First-principles data

Q: What does r2SCAN+rVV10 give for orthorhombic ZrSc₃Sb₄ (Cmmm, no. 65) (remark: metallic, and in good metals electrons carry most of the heat)?
A: The bulk over shear modulus is 1.75, the longitudinal sound speed is 4.85 km/s, the transverse sound speed is 2.77 km/s, the mean sound speed is 3.07 km/s, the Debye temperature is 313 K and the minimum lattice thermal conductivity is 0.68 W/(m K).

Q: What does r²SCAN give for Mg6Pd5Cu (Immm) (remark: metallic, and in good metals electrons carry most of the heat)?
A: The bulk over shear modulus is 3.28, the longitudinal sound speed is 4.59 km/s, the transverse sound speed is 2.14 km/s, the mean sound speed is 2.41 km/s, the Debye temperature is 287 K and the minimum lattice thermal conductivity is 0.79 W/(m K).

Task: estimate the r²SCAN result for CaIrAs (I41md) (remark: metallic, and in good metals electrons carry most of the heat).
Answer: bulk over shear modulus 3.33, longitudinal sound speed 4.30 km/s, transverse sound speed 1.99 km/s, mean sound speed 2.24 km/s, Debye temperature 242 K and minimum lattice thermal conductivity 0.61 W/(m K)

Task: estimate the r²SCAN result for cubic KB₆ (Pm-3m, no. 221) (remark: metallic, and in good metals electrons carry most of the heat).
Answer: bulk over shear modulus 1.23, longitudinal sound speed 11.2 km/s, transverse sound speed 6.99 km/s, mean sound speed 7.70 km/s, Debye temperature 1042 K and minimum lattice thermal conductivity 2.9 W/(m K)

Q: What does r²SCAN give for tetragonal In₂ZrHf (P4/mmm, no. 123) (remark: metallic, and in good metals electrons carry most of the heat)?
A: The bulk over shear modulus is 1.81, the longitudinal sound speed is 4.33 km/s, the transverse sound speed is 2.44 km/s, the mean sound speed is 2.72 km/s, the Debye temperature is 290 K and the minimum lattice thermal conductivity is 0.66 W/(m K).

Q: What does r²SCAN give for alpha-W₂PrLiO₈?
A: The bulk over shear modulus is 2.04, the longitudinal sound speed is 4.50 km/s, the transverse sound speed is 2.45 km/s, the mean sound speed is 2.73 km/s, the Debye temperature is 345 K and the minimum lattice thermal conductivity is 0.94 W/(m K).

Q: What does r²SCAN give for bixbyite In2O3 (Ia-3)?
A: The bulk over shear modulus is 2.62, the longitudinal sound speed is 6.02 km/s, the transverse sound speed is 3.03 km/s, the mean sound speed is 3.39 km/s, the Debye temperature is 429 K and the minimum lattice thermal conductivity is 1.2 W/(m K).

Task: estimate the r²SCAN result for tetragonal IrMoHf₂ (P4/mmm, no. 123) (remark: metallic, and in good metals electrons carry most of the heat).
Answer: bulk over shear modulus 2.36, longitudinal sound speed 4.51 km/s, transverse sound speed 2.34 km/s, mean sound speed 2.62 km/s, Debye temperature 301 K and minimum lattice thermal conductivity 0.76 W/(m K)

Task: estimate the r2SCAN+U result for monoclinic AgFeSe₂O₈ (C2/m, no. 12).
Answer: bulk over shear modulus 1.86, longitudinal sound speed 4.14 km/s, transverse sound speed 2.32 km/s, mean sound speed 2.58 km/s, Debye temperature 321 K and minimum lattice thermal conductivity 0.85 W/(m K)

Q: What does r²SCAN give for monoclinic IrY₂CaO₆ (P2₁/c, no. 14)?
A: The bulk over shear modulus is 3.34, the longitudinal sound speed is 5.58 km/s, the transverse sound speed is 2.58 km/s, the mean sound speed is 2.91 km/s, the Debye temperature is 372 K and the minimum lattice thermal conductivity is 1.1 W/(m K).

Task: estimate the r2SCAN+rVV10 result for C30H22Br8Cd2N4O12 (P-1).
Answer: bulk over shear modulus 2.88, longitudinal sound speed 3.42 km/s, transverse sound speed 1.67 km/s, mean sound speed 1.87 km/s, Debye temperature 243 K and minimum lattice thermal conductivity 0.71 W/(m K)

Q: What does r²SCAN give for hexagonal Zn₂Ni₃Sr (P6/mmm, no. 191) (remark: metallic, and in good metals electrons carry most of the heat)?
A: The bulk over shear modulus is 1.96, the longitudinal sound speed is 4.98 km/s, the transverse sound speed is 2.74 km/s, the mean sound speed is 3.06 km/s, the Debye temperature is 366 K and the minimum lattice thermal conductivity is 0.94 W/(m K).